First-principles data

Calculations on HfZrBSi [P4/mmm] with r2SCAN meta-GGA yield an E_f of -0.43 eV atom⁻¹.

Calculations on Hf4CN3 [I4/mmm] with DFT (PBEsol) yield an E_f of -1.70 eV atom⁻¹.